formula & method & cell volume [Å³] \\
\hline
Mg2TiO4 (tetragonal qandilite, P4122, Z = 4, low-temperature form synthesized at 773 K) & experiment & 300.3 \\